r2SCAN meta-GGA predicts that BaMgPF (P4/nmm) has a cell volume V (8 atoms) of 177.5 Å³ and a volume per atom of 22.19 Å³.
SevenNet-l3i5 (machine-learned potential) gives CsHClF (Ima2) a cell volume V of 425.8 Å³ and a number of atoms in the cell of 16.
r2SCAN meta-GGA gives La2AgAu3Zn4 (P-4m2) a cell volume V (Z = 1) of 207.0 Å³ and a volume per atom of 20.70 Å³.
DFT (PBE) predicts that tetragonal KCuMnF$_{6}$ (P$\bar{4}$2$_{1}$m) has a cell volume V (Z = 2) of 274.9 Å³.
r2SCAN meta-GGA predicts that orthorhombic Co$_{2}$Ni$_{3}$Si$_{10}$ (Immm) has a cell volume V (Z = 2) of 379.8 Å³.
r²SCAN+rVV10 gives monoclinic Tl$_{3}$Pb$_{2}$PaS$_{6}$ (C2/m) a cell volume V of 659.5 Å³ and a number of formula units Z of 2.
optB86b-vdW predicts that monoclinic Na$_{3}$Mg$_{2}$BiO$_{6}$ (C2/m) has a cell volume V (Z = 2) of 281.4 Å³.
SevenNet-l3i5 (machine-learned potential) predicts that monoclinic SrAs$_{3}$ (C2/m) has a cell volume V of 425.5 Å³ and a number of atoms in the cell of 16.
DFT (PBE) gives cubic YAu$_{3}$ (Pm$\bar{3}$m) a cell volume V (Z = 1) of 82.68 Å³.
r²SCAN+D4 predicts that GeSb4Te4 (P-3m1) has a cell volume V of 279.6 Å³, a number of formula units Z of 1 and a volume per atom of 31.07 Å³.
DFT-LDA gives orthorhombic CuAlS$_{2}$ (Amm2) a cell volume V (Z = 2) of 132.9 Å³.
rev-vdW-DF2 gives monoclinic H$_{2}$Pb$_{2}$SOI$_{2}$ (Cm) a cell volume V (16 atoms) of 394.5 Å³.
r2SCAN meta-GGA gives hexagonal Rb$_{3}$Sb$_{7}$ (P6$_{3}$) a cell volume V of 955.6 Å³, a number of atoms in the cell of 20 and a volume per atom of 47.78 Å³.
r2SCAN meta-GGA predicts that rhombohedral CaZrN$_{2}$ (R$\bar{3}$m) has a cell volume V (hexagonal axes, Z = 3) of 159.3 Å³ and a volume per atom of 13.28 Å³.
r2SCAN meta-GGA predicts that Y5AuTe4 (I4/m) has a cell volume V of 580.4 Å³ and a number of atoms in the cell of 20.
r2SCAN meta-GGA predicts that rhombohedral Mg$_{3}$Nb$_{2}$O$_{8}$ (R$\bar{3}$m) has a cell volume V (hexagonal axes) of 466.0 Å³, a number of formula units Z of 3 and a volume per atom of 11.95 Å³.